First-principles data

HSE06 with spin-orbit coupling where it matters, averaged at 300 K, over all directions gives GaInCu2SeS3 [P1, triclinic] an average hole effective mass (HSE06) of 0.81 m₀.